Crystal; Space group; Theory; Remark; Result
chalcopyrite MgSiN2; -; DFT (PBEsol); -; "unit-cell volume 170.0 Å³; number of formula units Z 4"
CaAgSn; C2; DFT (PBEsol); -; unit cell volume (Z = 4) 283.7 Å³
Zn3CdO2SeS; P1; DFT (PBEsol); -; "cell volume V (Z = 1) 133.7 Å³; volume per atom 16.71 Å³"
orthorhombic Ge1 Pt2 Si1; Pmma; DFT (PBEsol); -; "conventional cell volume 120.3 Å³; number of formula units Z 2"
tetragonal Ge1 La2 Te4; P4/mmm; r2SCAN+rVV10; -; cell volume (7 atoms) 231.2 Å³
tetragonal Br6 Ge1 K2; I4/m; DFT (r2SCAN); -; "volume of the unit cell 561.7 Å³; number of formula units Z 2"
Cu4AgAl5; P4/mmm; SOGGA11; -; "volume of the unit cell 148.7 Å³; number of atoms in the cell 10"
NbVS3; P-3c1; r2SCAN+rVV10; -; unit cell volume (60 atoms) 1027 Å³
Zr2V3IrGa2; Imm2; DFT (r2SCAN); doubtful; volume of the conventional unit cell (16 atoms) 262.3 Å³
ScInPbCl6; P312; DFT (PBEsol); -; volume of the conventional unit cell (9 atoms) 275.9 Å³
orthorhombic Co2 Ni2 Pd1 Pt3; Pmm2; EAM (force field); -; unit cell volume (Z = 1) 102.4 Å³
C15 LaRh2; Fd-3m; AM05; -; "cell volume 433.7 Å³; number of atoms in the cell 24"
monoclinic In1 Mg1; C2/m; DFT (PBEsol); -; unit cell volume (8 atoms) 183.4 Å³
monoclinic Cu1 O8 S2 Zn1; P2_1/c; DFT (r2SCAN); -; "unit-cell volume 275.5 Å³; number of formula units Z 2"
Hf3VN4; Pm-3m; DFT (r2SCAN); doubtful; "unit cell volume 87.45 Å³; number of atoms in the cell 8"
tetragonal Cu1 Ni1 Ti1; I4mm; DFT (LDA); -; "cell volume 72.14 Å³; number of formula units Z 2; volume per atom 12.02 Å³"